{"formula": "Y2WO4(TeO3)2", "sg": "C2/c", "xc": "r2SCAN shifted to the HSE06 gap", "threshold energy for direct absorption of 1 per micrometer [eV]": 4.66, "calculated blueshift of the absorption onset from the bandgap [eV]": 0.10, "threshold energy for direct absorption of 10 per micrometer [eV]": 4.75, "α_dir(589 nm) [per μm]": 0.00, "ideal solar cell efficiency for a 0.5 μm thick absorber with direct absorption only [%]": 0.0}
{"formula": "orthorhombic Li1 Mo1 Na1 O4", "sg": "#63", "xc": "r2SCAN shifted to the HSE06 gap", "threshold energy for direct absorption of 1 per micrometer [eV]": 5.95, "calculated blueshift of the absorption onset from the bandgap [eV]": 0.18, "threshold energy for direct absorption of 10 per micrometer [eV]": 6.02, "α_dir(589 nm) [per μm]": 0.00, "ideal solar cell efficiency for a 0.5 μm thick absorber with direct absorption only [%]": 0.0}